r2SCAN meta-GGA predicts that Zr₃Ta₂Si₃ (space group P6₃/mcm, No. 193) has a unit-cell volume of 285.1 Å³ and a number of atoms in the cell of 16.
vdW-DF3-opt1 gives InGaSe₂ (space group P3m1, No. 156) a volume of the conventional unit cell of 211.5 Å³ and a number of atoms in the cell of 8.
B3LYP predicts that RbF₃ (space group R-3m, No. 166) has a cell volume V (hexagonal axes, 12 atoms) of 305.8 Å³ and a volume per atom of 25.48 Å³.
r2SCAN meta-GGA predicts that CdHfO₃ (space group Pnma, No. 62) has a cell volume (Z = 4) of 248.8 Å³.
r2SCAN meta-GGA gives CdHg₃Te₄ (space group Amm2, No. 38) a unit cell volume of 567.3 Å³ and a number of formula units Z of 2.
r2SCAN meta-GGA predicts that ScSe (space group P6₃/mmc, No. 194) has a conventional cell volume of 82.60 Å³, a number of formula units Z of 2 and a volume per atom of 20.65 Å³.
r2SCAN meta-GGA predicts that Ba₃In₄O₉ (space group R32, No. 155) has a unit cell volume (hexagonal axes, Z = 3) of 740.2 Å³.
MACE-MPA-0 (machine-learned potential) predicts that orthorhombic perovskite MgTiO₃ has a cell volume V of 202.8 Å³, a number of atoms in the cell of 20 and a volume per atom of 10.14 Å³.
PET-OMat-S (machine-learned potential) gives TiSiC₂ (space group R3m, No. 160) a unit-cell volume (hexagonal axes, Z = 3) of 143.2 Å³.
r2SCAN+U gives SrMn₂O₃ (space group Immm, No. 71) a unit cell volume of 157.4 Å³, a number of atoms in the cell of 12 and a volume per atom of 13.12 Å³.
r2SCAN meta-GGA gives cementite (Fe₃C) (space group Pnma, No. 62) a unit cell volume (16 atoms) of 153.9 Å³ and a volume per atom of 9.620 Å³.
r2SCAN meta-GGA predicts that Nb₂RuNiSn₂ (space group I-42d, No. 122) has a volume of the conventional unit cell of 449.3 Å³ and a number of formula units Z of 4.
SevenNet-l3i5 (machine-learned potential) gives NaAg₂AuS₂ (space group C2/m, No. 12) a unit cell volume (12 atoms) of 355.6 Å³.
PET-OMat-S (machine-learned potential) predicts that CrFePt₂Pd₂Cu₂ (space group C222, No. 21) (remark: not the ground state) has a unit cell volume (16 atoms) of 223.6 Å³ and a volume per atom of 13.98 Å³.
r2SCAN meta-GGA gives V₂Mo₂C₃ (space group C2/m, No. 12) a unit-cell volume of 148.0 Å³ and a number of atoms in the cell of 14.
DFT (PBEsol) gives IrPtNi2Al4 (space group C2/m) a volume of the conventional unit cell of 207.0 Å³ and a number of atoms in the cell of 16.
AM05 predicts that GeS (space group R3m, No. 160) has a unit cell volume (hexagonal axes) of 116.8 Å³ and a number of atoms in the cell of 6.
DFT (PBEsol) predicts that hexagonal diamond Si has a cell volume V (4 atoms) of 80.22 Å³ and a volume per atom of 20.06 Å³.
PET-OMat-S (machine-learned potential) predicts that Ni4PdGa3 (space group P4/mmm) has a unit cell volume of 100.0 Å³ and a number of atoms in the cell of 8.
r2SCAN meta-GGA predicts that LaCoO3 (space group R-3c) has a conventional cell volume (hexagonal axes) of 330.8 Å³ and a number of atoms in the cell of 30.
r2SCAN+D3(BJ) gives In₂Ga₂S₃Se (space group Cm, No. 8) a conventional cell volume of 395.9 Å³ and a number of formula units Z of 2.
B3PW91 gives PbCdSn2Se4 (space group Pmmm) a volume of the conventional unit cell (8 atoms) of 215.7 Å³.
SOGGA11 gives AlBiO₄ (space group Cmmm, No. 65) a unit cell volume (Z = 2) of 137.0 Å³.
r2SCAN meta-GGA predicts that ScIrCoGa (space group F-43m) has a unit-cell volume (Z = 4) of 225.9 Å³.
r2SCAN meta-GGA predicts that Tl2TeI6 (space group P21/c) has a cell volume V of 763.7 Å³ and a number of atoms in the cell of 18.
r2SCAN meta-GGA predicts that HfCo₂P₂ (space group P-3m1, No. 164) has a unit cell volume of 68.20 Å³, a number of atoms in the cell of 5 and a volume per atom of 13.64 Å³.
PET-OMat-S (machine-learned potential) gives KAuO₂ (space group Cmcm, No. 63) a unit cell volume of 329.6 Å³ and a number of formula units Z of 4.
DFT (PBE) gives chromatite (CaCrO₄) a unit cell volume (24 atoms) of 339.9 Å³.
BEEF-vdW predicts that AsF₃ (space group Ama2, No. 40) has a unit cell volume of 297.9 Å³ and a number of atoms in the cell of 16.
PET-OMAD-S (machine-learned potential) predicts that Ti3Nb3C4N2 (space group P4mm) has a unit cell volume (12 atoms) of 124.0 Å³.
vdW-DF-cx predicts that Sr(NO3)2 (space group Pa-3) has a unit cell volume (36 atoms) of 469.1 Å³.
DFT (PBEsol) predicts that Mg₂Cd₃HgS₆ (space group P3m1, No. 156) has a unit cell volume of 288.9 Å³ and a number of formula units Z of 1.